Calculated properties

Formula; Space group; Functional; Result
BaIn2O4; #62; r²SCAN; "Ba 5p orbital occupancy per atom 5.8; mean energy of the filled barium 5p states measured from the valence band edge -10.30 eV; In 5s orbital occupancy per atom 0.6; mean energy of the filled indium 5s states measured from the valence band edge -4.26 eV; In 5p orbital occupancy per atom 0.8; mean energy of the filled indium 5p states measured from the valence band edge -2.42 eV"
La12Ni2Ir5; #12; r²SCAN; "Ir 5d orbital occupancy per atom 8.0; occupied Ir 5d band center relative to the Fermi level -2.67 eV"